Simulation summary

Bi6TcO12 (space group P-1) by HSE06 hybrid DFT → calculated min. direct gap 1.63 eV
tetragonal HoBi2O4I (space group P4/mmm) by r2SCAN meta-GGA → √⟨u²⟩ per Cartesian component for Ho at 298 K 0.077 Å, √⟨u²⟩ per Cartesian component for Bi at 298 K 0.075 Å, √⟨u²⟩ per Cartesian component for O at 298 K 0.085 Å, √⟨u²⟩ per Cartesian component for I at 298 K 0.115 Å
Tl4InI5, film, in (010) orientation,, around 10 angstroms thick, outermost indium swapped out for gold by N12 → EA 3.51 eV
monoclinic Li3Zn(CO3)(PO4) (space group P2_1) by HSE06 hybrid DFT → calculated min. direct gap 6.98 eV, calculated Eg^SOC 6.55 eV